We ran r2SCAN on IrRh2CaB2 in Cmmm and found that its unit-cell volume is 314.2 Å³ and its number of atoms in the cell is 24. We ran r²SCAN+rVV10 on BiTeF in R3m and found that its volume of the unit cell (hexagonal axes) is 242.8 Å³, its number of formula units Z is 3 and its volume per atom is 26.98 Å³. When Zn5HgSTe5 in P3m1 is calculated with r2SCAN, the unit-cell volume is 337.4 Å³ and the number of formula units Z is 1. We ran r²SCAN+rVV10 on NdAgCs2I6 in P-3m1 and found that its unit cell volume (10 atoms) is 429.4 Å³. When AsP in Cmc21 is calculated with PBE+D3(BJ), the unit cell volume (Z = 4) is 157.4 Å³. We ran r2SCAN on In4BAs5 in I-4 and found that its unit cell volume (Z = 2) is 494.5 Å³. We ran PBEsol on Sc2BC2 in I4/mmm and found that its volume of the unit cell is 115.3 Å³, its number of formula units Z is 2 and its volume per atom is 11.53 Å³. We ran MACE-MPA-0 (machine-learned potential) on NiPd3InSb in P3m1 and found that its conventional cell volume (6 atoms) is 99.71 Å³. We ran optB88-vdW on Mg2NaRbP2 in P4mm and found that its unit cell volume (6 atoms) is 148.2 Å³. We ran r²SCAN+rVV10 on Ba2CuS3 in Immm and found that its unit cell volume is 317.9 Å³, its number of atoms in the cell is 12 and its volume per atom is 26.49 Å³. When Tl2Co3S4 in Ibam is calculated with r²SCAN+rVV10, the unit cell volume (36 atoms) is 753.5 Å³ and the volume per atom is 20.93 Å³. We ran r2SCAN on Tl2Na3Br5 in C2/m and found that its unit cell volume (Z = 2) is 624.2 Å³. We ran rVV10 on C12H8N2O4 in P-1 and found that its volume of the conventional unit cell (26 atoms) is 241.4 Å³. We ran r2SCAN on OsRe2V5ThLu7B32 in Pm and found that its unit-cell volume (Z = 1) is 477.6 Å³. We ran r2SCAN on AlZr6N8 in P3m1 and found that its cell volume is 181.5 Å³ and its number of atoms in the cell is 15. When Pd2KH2 in P-3m1 is calculated with r2SCAN, the cell volume (5 atoms) is 63.65 Å³ and the volume per atom is 12.73 Å³.